DFT results

- U2RhC2 (space group I4/mmm, tetragonal): LDA magnetization M 0.25 μB/atom
- ScMgSn2 (space group I4/mmm, tetragonal): r²SCAN CIELAB lightness 83, CIELAB red-green coordinate a* 2, b* value -4, C* 4
- In2TeSe4 (space group I4/m, tetragonal), nickel-for-tellurium substitution: r2SCAN+rVV10 with HSE06 band edges (remark: further charges may be stable) emission FWHM at 300 K for hole capture in charge state -1 0.30 eV
- Zr2TaC3 (space group I4/mmm, tetragonal): r²SCAN average interband contribution to Im(ε) in the 800–2500 nm range 9.2
- rock salt BaS (space group Fm-3m, cubic): r²SCAN cell parameter a 6.422 Å, volumetric mass density 4.247 g/cm^3, mean nearest-neighbor separation 3.211 Å, mean separation ⟨d⟩ between sulfur and its 6 closest neighbors 3.211 Å [experimental value: a = 6.37 Å (face-centered cubic), density 4.3 g/cm³ (cubic, 293 K)]
- Na2VCl5 (space group C2/m): r2SCAN+U+rVV10 Vzz(Na) -0.52 ×10²¹ V/m², EFG asymmetry parameter η at the Na site 0.76, magnitude of e²qQ/h at the Na site 1.32 MHz, highest Na NQR frequency 0.718 MHz, Vzz(V) -3.27 ×10²¹ V/m², EFG asymmetry parameter η at the V site 0.41
- Fd-3m C(110) on P3221 SiO2(10-11), fit 2: r2SCAN+rVV10 with HSE06 band edges band offset VBM(film) − VBM(substrate) 2.49 eV, band offset CBM(film) − CBM(substrate) -0.0676 eV
- SrRuO3 (space group Pnma), at 600 K: r²SCAN ω at 50% κph accumulation 74 cm^-1, ω at 90% κph accumulation 542 cm^-1